First-principles data

r2SCAN predicts that Ca3Ni5Ga (Imma) has a V/N of 15.7 Å3/atom.
r2SCAN+U+rVV10 predicts that NaTiCl3 (Fddd) has a V/N of 23.7 Å3/atom.